DFT results

MACE-MPA-0+D3(BJ) (machine-learned potential) gives Al3As2Bi in Imm2, orthorhombic a conventional cell volume of 302.3 Å³, a number of formula units Z of 2 and a volume per atom of 25.19 Å³.
r²SCAN+rVV10 gives Ba5In2Sn in I4/mcm, tetragonal a conventional cell volume (32 atoms) of 1392 Å³.
SevenNet-0+D3(BJ) (machine-learned potential) gives HfZrGe2O8 in Cm, monoclinic a conventional cell volume of 299.7 Å³ and a number of formula units Z of 2.
r2SCAN predicts that TaVSi in P-62m, hexagonal has a conventional cell volume of 132.0 Å³ and a number of formula units Z of 3.
PBE gives MoRu in P4/mmm, tetragonal a conventional cell volume (Z = 1) of 29.62 Å³ and a volume per atom of 14.81 Å³.
LDA gives TiTaAl4 in Amm2, orthorhombic a conventional cell volume (Z = 2) of 183.0 Å³.
r2SCAN predicts that Eu2PH in R-3m has a conventional cell volume (hexagonal axes, Z = 3) of 276.6 Å³.
PET-OMat-S (machine-learned potential) gives In2BSb3 in P-3m1, trigonal a conventional cell volume (6 atoms) of 150.7 Å³.
HSE06 gives K2CdSnTe2Se2 in Fmm2, orthorhombic a conventional cell volume (32 atoms) of 1050 Å³.
PBEsol gives MgMnPd6 in I4mm, tetragonal a conventional cell volume of 233.8 Å³, a number of formula units Z of 2 and a volume per atom of 14.61 Å³.
PBE+D3(BJ) gives WMoSe4 in P-3m1 a conventional cell volume (12 atoms) of 237.6 Å³.
EAM (force field) gives Ag5Al in P4/mmm, tetragonal a conventional cell volume (6 atoms) of 101.7 Å³ and a volume per atom of 16.95 Å³.
r²SCANh gives rhombohedral lanthanum gallate a conventional cell volume (hexagonal axes, Z = 6) of 351.0 Å³ and a volume per atom of 11.70 Å³.
LDA gives SrCaCu2Bi4 in P4mm, tetragonal a conventional cell volume of 201.0 Å³ and a number of formula units Z of 1.
LDA gives Ba2NbS2Se2 in I4/mmm, tetragonal a conventional cell volume (Z = 2) of 360.6 Å³.
r²SCAN+rVV10 predicts that arsenic triselenide (As2Se3) in C2/m, monoclinic has a conventional cell volume of 483.1 Å³ and a number of formula units Z of 4.
r²SCAN+SOC gives HfTiAg10 in I4/mmm, tetragonal a conventional cell volume of 420.4 Å³, a number of atoms in the cell of 24 and a volume per atom of 17.52 Å³.
rVV10 predicts that NbMoS3Se in P3m1 has a conventional cell volume of 119.7 Å³ and a number of atoms in the cell of 6.
AM05 gives Au3O2 in R-3m, rhombohedral a conventional cell volume (hexagonal axes, Z = 3) of 239.6 Å³ and a volume per atom of 15.98 Å³.
r2SCAN predicts that LaCo2Al2B in P4/mmm, tetragonal has a conventional cell volume (Z = 1) of 91.68 Å³.
MACE-MPA-0 (machine-learned potential) gives TaMnRh2 in P4/mmm, tetragonal a conventional cell volume of 59.02 Å³ and a number of atoms in the cell of 4.
r²SCAN+D3(BJ)-ATM gives Hg5SSe4 in I-4, tetragonal a conventional cell volume (20 atoms) of 569.0 Å³.
HSE06 predicts that SrMg14ZnO16 in P4/mmm, tetragonal has a conventional cell volume (Z = 1) of 317.4 Å³ and a volume per atom of 9.920 Å³.
PET-OMat-S (machine-learned potential) gives NiAs-type platinum monobismuthide a conventional cell volume (4 atoms) of 94.42 Å³ and a volume per atom of 23.60 Å³.